{"compound": "Ag2Cu2O3", "space_group": "I41/amd", "method": "DFT-r2SCAN", "density [g/cc]": 7.03, "ΔE vs. competing phases [meV atom⁻¹]": 8, "cohesive energy per atom [eV per atom]": 3.66}